Simulation summary

Crystal & Symmetry & Case & Functional & Remark & Result \\
\hline
cristobalite-type BAsO4 & I-4 & temperature: 300, mass of: As, mass: 31.0 & Boltzmann equation in the hybrid HSE06, with As's mass set to 31 & - & average κL at 300 K (HSE06 BTE, one element's mass modified) 40.76 W/mK; largest principal value of the HSE06 BTE lattice thermal conductivity tensor at 300 K after mass substitution on one element 43.43 W/mK; smallest principal value of the HSE06 BTE lattice thermal conductivity tensor at 300 K with the mass of one element artificially altered 35.43 W/mK; κph along the most conductive direction divided by κph along the least conductive at 300 K (Peierls–Boltzmann equation, HSE06, one element's mass artificially changed) 1.23; average isotopically pure lattice thermal conductivity at 300 K (BTE, HSE06, atomic mass of one element changed) 40.94 W/mK; phonon ⟨Γ/ω⟩ at 300 K (HSE06, BTE, modified mass for one element) 0.74 % \\
NiO & Fm-3m & temperature: 300, mass of: O, mass: 4.0 & Boltzmann equation in the hybrid HSE06, with O's mass set to 4 & without scattering by spins & average κL at 300 K (HSE06 BTE, one element's mass modified) 84.67 W/mK; largest principal value of the HSE06 BTE lattice thermal conductivity tensor at 300 K after mass substitution on one element 84.67 W/mK; smallest principal value of the HSE06 BTE lattice thermal conductivity tensor at 300 K with the mass of one element artificially altered 84.67 W/mK; κph along the most conductive direction divided by κph along the least conductive at 300 K (Peierls–Boltzmann equation, HSE06, one element's mass artificially changed) 1.00; average isotopically pure lattice thermal conductivity at 300 K (BTE, HSE06, atomic mass of one element changed) 114.84 W/mK; κ_lat(300 K) along the a axis from the BTE with HSE06 force constants and mass substitution on one element 84.67 W/mK \\
Na2MgGeO4 & Pc & temperature: 300, mass of: Ge, mass: 164.6 & Boltzmann equation in the hybrid HSE06, with Ge's mass set to 164.6 & - & average κL at 300 K (HSE06 BTE, one element's mass modified) 7.04 W/mK; largest principal value of the HSE06 BTE lattice thermal conductivity tensor at 300 K after mass substitution on one element 7.89 W/mK; smallest principal value of the HSE06 BTE lattice thermal conductivity tensor at 300 K with the mass of one element artificially altered 6.09 W/mK; κph along the most conductive direction divided by κph along the least conductive at 300 K (Peierls–Boltzmann equation, HSE06, one element's mass artificially changed) 1.30; average isotopically pure lattice thermal conductivity at 300 K (BTE, HSE06, atomic mass of one element changed) 7.17 W/mK; phonon ⟨Γ/ω⟩ at 300 K (HSE06, BTE, modified mass for one element) 2.00 % \\